Calculated properties

CGe3Nd5 in P63/mcm / r²SCAN / optical reflectivity R at 450 nm: 40 % / optical reflectivity R at 550 nm: 45 % / optical reflectivity R at 633 nm: 44 % / optical reflectivity R at 650 nm: 44 %